Computed values

vdW-DF2 run on TiMoSiC3 (P3m1) finished: formation energy = -0.02 eV per atom
r²SCAN run on ThZnN2 (R-3m) finished: formation energy = -1.12 eV per atom
WC run on TlLaTe2 (R3m) (remark: doubtful: it includes the strain energy of another functional's geometry) finished: formation energy = -1.05 eV per atom
PBEsol run on PbSnIn4Zn2Sr2 (P4mm), 2 + 2 superlattice finished: formation energy = -0.31 eV per atom
r²SCAN run on Sn2PtLi (P-3m1), no spin finished: formation energy = -0.37 eV per atom
r²SCAN run on AlGa8Zn6 (P-31m) finished: formation energy = 0.13 eV per atom
LDA run on CH2As4 (Pm) (remark: doubtful: it includes the strain energy of another functional's geometry) finished: formation energy = 0.35 eV per atom
LDA run on Ga2Nb3HfN2 (P3m1) (remark: doubtful: it includes the strain energy of another functional's geometry) finished: formation energy = -1.03 eV per atom
r²SCAN run on Bi4Ni4Zr3 (I-42m) finished: formation energy = -0.45 eV per atom
r²SCAN run on SnGa3Ca4 (Pmm2) finished: formation energy = -0.60 eV per atom
AM05 run on TaMoGe2Si2 (Amm2) finished: formation energy = -0.40 eV per atom
r²SCAN run on Al5InP3As3 (P3m1) finished: formation energy = -0.30 eV per atom
r²SCAN run on Ni3Fe5 (Fmmm) finished: formation energy = -0.03 eV per atom
r²SCAN run on Ga2Pd4LaCa2 (C2/m) finished: formation energy = -0.81 eV per atom
r²SCAN run on Ru3O8 (P21/c) finished: formation energy = -0.94 eV per atom
r2SCAN+rVV10 run on C22H16O2 (P1) finished: formation energy = -0.07 eV per atom